DFT results

At the r2SCAN+rVV10 and r2SCAN level, MgBeTe2 (P-4m2) shows a C11 of 83.6 GPa, a C12 of 19.0 GPa, a C13 of 37.5 GPa, a C33 of 79.8 GPa, a C44 of 24.8 GPa and a C66 of 12.9 GPa.

At the revTPSS level, HfScCu (#129) (on the lattice of HfTiCu) shows a magnetization M of 0.2 μB/atom.